Computed values

formula & space group & method & average electron effective mass [mₑ] \\
\hline
Rb2Na2CmO4 & C2/m & DFT (r2SCAN) & 5.60 \\
Pt3Sb4U3 & I-43d & DFT (r2SCAN) & 5.30 \\
Cl10PTa & P-1 & r²SCAN+rVV10 & 1.90 \\
Cl9Mg2Rb3Sn & P-3m1 & r²SCAN+rVV10 & 0.47 \\